First-principles data

Bi2Sn2O5 (space group R-3m) by r2SCAN+rVV10 → total magnetic moment 0.00 μB/formula unit
Ti5Co8Be3 (space group Pm-3m) by r²SCAN → total magnetic moment 2.05 μB/formula unit
MnHfF6 (space group Fm-3m) by MGGAC (remark: other calculations of this phase find no net moment) → total magnetic moment 5.00 μB/formula unit
MgHf2N3 (space group P-3m1) by PBEsol → total magnetic moment 0.00 μB/formula unit